Calculated properties

When CN2OSe2 (space group P212121) is calculated with MS1, the optical absorption threshold at 10 per micron is 1.875 eV, the R(589 nm) is 31.47 %, the real refractive index (589 nm) is 3.005, the Im(ñ) at 589 nm is 1.224, the real refractive index (193 nm) is 1.527 and the Im(ñ) at 193 nm is 0.853.

When V2B (space group I4/mcm) is calculated with PBEsol+DMFT, the largest persistent d-electron local moment in the paramagnet is 0.114 Bohr magnetons, the largest instantaneous d-electron local moment is 1.810 Bohr magnetons and the mass enhancement m*/m is 1.216.

We ran HSE06 on Ba2V3F12 (space group P-1) and found that its calculated energy gap is 0.56 eV.

When trigonal SnHfSSe3 (space group P3m1, No. 156) is calculated with rVV10, the volume is 25.6 Å³ per atom.

We ran r2SCAN on the ZnO(10-10)/Ru2P interface and found that its specific interface energy γ_i is 1.38 J m⁻².

We ran r2SCAN on a self-trapped hole in orthorhombic RbCu2VS4 (space group Ama2, No. 40) (remark: no self-trapped carrier was found) and found that its polaron self-trapping energy is 0.00 eV.

We ran r2SCAN on orthorhombic Mg2ZnBeTe4 (space group Pmn21, No. 31) and found that its calculated energy gap is 2.45 eV.

We ran r2SCAN on tetragonal MgGa2GeN4 (space group I-42m, No. 121) and found that its hydrostatic pressure coefficient of the energy gap is 39.8 meV/GPa, its calculated slope of E_g versus the natural logarithm of volume is -7.20 eV, its calculated volume deformation potential of the minimum direct band gap is -7.20 eV and its bulk modulus B is 181 GPa.

When tetragonal Mg2AgInSe4 (space group I-42m, No. 121) is calculated with HSE06, the calculated smallest direct gap is 2.196 eV.

When BiTaTe4 (space group C2/m) is calculated with rev-vdW-DF2, the mean density of states in a window of roughly ±0.2 eV centred on E_F is 0.408 states/eV per atom.

When monoclinic Cd3ZnS2Te2 (space group Pm, No. 6) is calculated with PBE0, the calculated smallest direct gap is 1.726 eV.

We ran r²SCAN shifted to the HSE06 gap on orthorhombic La2NCl3 (space group Ibam, No. 72) and found that its refractive index n_a at 589 nm is 2.07, its b-axis refractive index at 589 nm is 2.07 and its index of refraction for c-polarized light (589 nm) is 2.11.